{"formula": "monoclinic CeAc2UN4", "sg": "P2/m", "xc": "r²SCAN", "magnitude of the Ce spin magnetic moment with spin-orbit coupling [Bohr magnetons]": 0.54, "magnitude of the U spin magnetic moment with spin-orbit coupling [Bohr magnetons]": 0.72}
{"formula": "monoclinic Co7Ni2Ir", "sg": "C2/m", "xc": "r²SCAN", "magnitude of the Co spin magnetic moment with spin-orbit coupling [Bohr magnetons]": 2.00, "magnitude of the Ni spin magnetic moment with spin-orbit coupling [Bohr magnetons]": 0.78, "magnitude of the Ir spin magnetic moment with spin-orbit coupling [Bohr magnetons]": 0.66, "total spin moment (SOC included) [μB per formula unit]": 15.23}